Computed values

Crystal & Theory & Remark & Result \\
\hline
non-crystalline InAsS (atomic ratio In:As:S = 18:44:38) & r2SCAN+rVV10 & a learned potential made the glass & cv (harmonic, 500 K) 0.369 J/g·K; cv (harmonic, 600 K) 0.372 J/g·K \\
non-crystalline SiC:H (36 at.% Si, 44 at.% C and 20 at.% H, 2.317 g/cc) & r2SCAN+rVV10 & a learned potential made the glass & cv (harmonic, 100 K) 0.173 J/g·K; cv (harmonic, 150 K) 0.350 J/g·K; cv (harmonic, 200 K) 0.526 J/g·K; cv (harmonic, 250 K) 0.684 J/g·K; cv (harmonic, 300 K) 0.820 J/g·K; cv (harmonic, 400 K) 1.02 J/g·K \\
amorphous Sb24Se28Te28S20 & r2SCAN+rVV10 & a learned potential made the glass & cv (harmonic, 100 K) 0.199 J/g·K; cv (harmonic, 150 K) 0.229 J/g·K; cv (harmonic, 200 K) 0.244 J/g·K; cv (harmonic, 250 K) 0.251 J/g·K; cv (harmonic, 300 K) 0.256 J/g·K; cv (harmonic, 400 K) 0.260 J/g·K \\
non-crystalline Sn28.6Zn7.1O64.3 & r2SCAN+rVV10 & a learned potential made the glass & cv (harmonic, 500 K) 0.456 J/g·K; cv (harmonic, 600 K) 0.471 J/g·K \\
non-crystalline GeAsTeSe (atomic ratio Ge:As:Te:Se = 28:41:24:7) & r2SCAN+rVV10 & a learned potential made the glass & cv (harmonic, 500 K) 0.281 J/g·K; cv (harmonic, 600 K) 0.283 J/g·K \\
amorphous Si37B34P29 oxide & r2SCAN+rVV10 & a learned potential made the glass & cv (harmonic, 500 K) 1.02 J/g·K; cv (harmonic, 600 K) 1.10 J/g·K \\
amorphous 60.2SnO$_2$-32.3SiO$_2$-7.5In$_2$O$_3$ (mol%) & r2SCAN+rVV10 & a learned potential made the glass & cv (harmonic, 500 K) 0.516 J/g·K; cv (harmonic, 600 K) 0.538 J/g·K \\
non-crystalline Al33.6Si10O28.2N28.2 & r2SCAN+rVV10 & a learned potential made the glass & cv (harmonic, 500 K) 0.997 J/g·K; cv (harmonic, 600 K) 1.06 J/g·K \\
amorphous In90W10 oxide & r2SCAN+rVV10 & a learned potential made the glass & cv (harmonic, 100 K) 0.162 J/g·K; cv (harmonic, 150 K) 0.232 J/g·K; cv (harmonic, 200 K) 0.285 J/g·K; cv (harmonic, 250 K) 0.323 J/g·K; cv (harmonic, 300 K) 0.351 J/g·K; cv (harmonic, 400 K) 0.385 J/g·K \\
non-crystalline GeSbSe (atomic ratio Ge:Sb:Se = 6:45:49) & r2SCAN+rVV10 & a learned potential made the glass & cv (harmonic, 100 K) 0.196 J/g·K; cv (harmonic, 150 K) 0.224 J/g·K; cv (harmonic, 200 K) 0.236 J/g·K; cv (harmonic, 250 K) 0.243 J/g·K; cv (harmonic, 300 K) 0.246 J/g·K; cv (harmonic, 400 K) 0.250 J/g·K \\
a-WZrAl (atomic ratio W:Zr:Al = 48:38:14) & r2SCAN & a learned potential made the glass & cv (harmonic, 100 K) 0.131 J/g·K; cv (harmonic, 150 K) 0.160 J/g·K; cv (harmonic, 200 K) 0.174 J/g·K; cv (harmonic, 250 K) 0.181 J/g·K; cv (harmonic, 300 K) 0.186 J/g·K; cv (harmonic, 400 K) 0.190 J/g·K \\
amorphous Si74Y26 oxide & r2SCAN+rVV10 & a learned potential made the glass & cv (harmonic, 100 K) 0.237 J/g·K; cv (harmonic, 150 K) 0.364 J/g·K; cv (harmonic, 200 K) 0.466 J/g·K; cv (harmonic, 250 K) 0.550 J/g·K; cv (harmonic, 300 K) 0.618 J/g·K; cv (harmonic, 400 K) 0.720 J/g·K \\
non-crystalline AsSbS (atomic ratio As:Sb:S = 19:50:31) & r2SCAN+rVV10 & a learned potential made the glass & cv (harmonic, 100 K) 0.204 J/g·K; cv (harmonic, 150 K) 0.243 J/g·K; cv (harmonic, 200 K) 0.262 J/g·K; cv (harmonic, 250 K) 0.272 J/g·K; cv (harmonic, 300 K) 0.278 J/g·K; cv (harmonic, 400 K) 0.284 J/g·K \\
non-crystalline SiB:H (27 at.% Si, 36 at.% B and 37 at.% H, 2.069 g/cc) & r2SCAN+rVV10 & a learned potential made the glass & cv (harmonic, 500 K) 1.42 J/g·K; cv (harmonic, 600 K) 1.54 J/g·K \\
a-FeNiMoSiB (atomic ratio Fe:Ni:Mo:Si:B = 68:12:2:2:16) & r2SCAN & a learned potential made the glass & cv (harmonic, 500 K) 0.480 J/g·K; cv (harmonic, 600 K) 0.488 J/g·K \\
non-crystalline GeSbSe (atomic ratio Ge:Sb:Se = 15:54:31) & r2SCAN+rVV10 & a learned potential made the glass & cv (harmonic, 100 K) 0.190 J/g·K; cv (harmonic, 150 K) 0.217 J/g·K; cv (harmonic, 200 K) 0.229 J/g·K; cv (harmonic, 250 K) 0.235 J/g·K; cv (harmonic, 300 K) 0.238 J/g·K; cv (harmonic, 400 K) 0.242 J/g·K \\
non-crystalline Si:H (68 at.% Si and 32 at.% H, 1.842 g/cc) & r2SCAN+rVV10 & a learned potential made the glass; the alloy has partly unmixed & cv (harmonic, 500 K) 1.03 J/g·K; cv (harmonic, 600 K) 1.08 J/g·K \\
non-crystalline SnGeAsTe (atomic ratio Sn:Ge:As:Te = 15:20:30:35) & r2SCAN+rVV10 & a learned potential made the glass & cv (harmonic, 100 K) 0.191 J/g·K; cv (harmonic, 150 K) 0.219 J/g·K; cv (harmonic, 200 K) 0.232 J/g·K; cv (harmonic, 250 K) 0.238 J/g·K; cv (harmonic, 300 K) 0.242 J/g·K; cv (harmonic, 400 K) 0.246 J/g·K \\
amorphous C73H27 at 2.521 g/cm³ & r2SCAN+rVV10 & a learned potential made the glass; the glass is under strong stress & cv (harmonic, 100 K) 0.0991 J/g·K; cv (harmonic, 150 K) 0.237 J/g·K; cv (harmonic, 200 K) 0.404 J/g·K; cv (harmonic, 250 K) 0.587 J/g·K; cv (harmonic, 300 K) 0.774 J/g·K; cv (harmonic, 400 K) 1.13 J/g·K \\
amorphous Ta40Ti36Si24 & r2SCAN & a learned potential made the glass & cv (harmonic, 500 K) 0.250 J/g·K; cv (harmonic, 600 K) 0.253 J/g·K \\
non-crystalline GaAsTe (atomic ratio Ga:As:Te = 17:50:33) & r2SCAN+rVV10 & a learned potential made the glass & cv (harmonic, 500 K) 0.269 J/g·K; cv (harmonic, 600 K) 0.270 J/g·K \\
non-crystalline Hf28.6Si7.4Al2.7O31.9N29.4 & r2SCAN+rVV10 & a learned potential made the glass & cv (harmonic, 100 K) 0.115 J/g·K; cv (harmonic, 150 K) 0.171 J/g·K; cv (harmonic, 200 K) 0.217 J/g·K; cv (harmonic, 250 K) 0.253 J/g·K; cv (harmonic, 300 K) 0.281 J/g·K; cv (harmonic, 400 K) 0.319 J/g·K \\
non-crystalline Si13.6Hf12.5Al8.7O65.2 & r2SCAN+rVV10 & a learned potential made the glass & cv (harmonic, 500 K) 0.533 J/g·K; cv (harmonic, 600 K) 0.560 J/g·K \\
non-crystalline Ta18.5Y6.9Si6O68.6 & r2SCAN+rVV10 & a learned potential made the glass & cv (harmonic, 500 K) 0.411 J/g·K; cv (harmonic, 600 K) 0.428 J/g·K \\